Simulation summary

At the r2SCAN meta-GGA level, SrLaIn (Pnma) shows a minimum lanthanum–indium bond distance d_min of 3.29 Å and a minimum strontium–indium bond distance d_min of 3.61 Å.

At the DFT (PBEsol) level, MgCd3S2Se2 (R3m) (at 6 GPa) shows a wavenumber of the lowest-lying optical phonon at the Brillouin zone centre (negative if imaginary) of 16.53 cm⁻¹.

At the r2SCAN meta-GGA level, a dilute Ca solute in YCu2 (Imma) (remark: it replaces Y; with a chemical potential of -0.45 eV for the replaced atom) shows an enthalpy of solution from the pure element of 0.10 eV.

According to HSE06 hybrid DFT, Pb2(HF2)(PF6)F2(1 0 -1) surface (P-1) (terminated by 2 F over F, from the bulk band edges) has a VBM depth below vacuum of 9.0 eV.

According to r2SCAN+rVV10, PtTe2/1L MoS2 has an energy per unit area to separate the interface into unrelaxed slabs of 0.286 J m⁻², an interlayer distance of 3.453 Å, a contact work function of 4.391 eV and a vacuum level (VL) shift due to the added sheet of 0.190 eV.

At the r2SCAN+rVV10 level, amorphous Ge21Sb18Te61 (remark: a learned potential made the glass) shows a density ρ of 5.675 g/cm3, a modulus of elasticity in tension of 23.866 GPa, a mean coordination number (MCN) of 2.730, a bond length averaged over all bonds of 2.796 Å and a formation energy of 0.032 eV per atom.

At the r2SCAN meta-GGA level, a random substitutional alloy of B0.031Al0.969P (F-43m) shows a V/N of 20 Å³ per atom.

At the r2SCAN+rVV10 level, Mo3As5 (C2/m) shows a density ρ of 8.07 g/cm3, a decomposition energy (negative if stable) of 8 meV atom⁻¹, a cohesive energy of the solid of 4.47 eV per atom and a total density of states (TDOS) at EF of 0.31 per eV per atom.

At the r2SCAN+rVV10 level, C10H9NO6Zn (P-1) shows a calculated energy gap of 3.6 eV.

According to r2SCAN with spin–orbit coupling, Cu2HgSiS4 (I-42m) (remark: The undoped crystal's own electrons and holes change the coefficient by 10 μV/K or more up to 10¹⁸ per cm³ at 600 K and up to 10¹⁹ at 900 K, and the second set's often at heavier doping and lower temperature too. Those values, of which some even have their sign reversed, hang on the gap, and on giving electrons and holes the same relaxation time. r2SCAN usually makes a gap too narrow. HSE06 gives these bands a gap of 1.56 eV) has a Sa (undoped, 600 K) of -395 μV/K, a Sa (undoped, 900 K) of -277 μV/K, a Seebeck tensor component Scc at 600 K without doping of -326 μV/K and a Seebeck tensor component Scc at 900 K without doping of -204 μV/K.

According to r2SCAN meta-GGA, MnZn6 (Fm-3m) has a Mn 3d partial density of states at the Fermi level per eV per Mn atom of 0.42 and a Zn 3d partial density of states at the Fermi level per eV per Zn atom of 0.004.

At the r2SCAN meta-GGA level, the Li_Ga–C_O complex in monoclinic Ga2O3 (remark: C_O–Li_Ga(-2) has rearranged away from the named sites) shows an association energy (energy released on pairing) for C_O[0] + Li_Ga[2-] -> (C_O–Li_Ga)[2-] of -0.35 eV.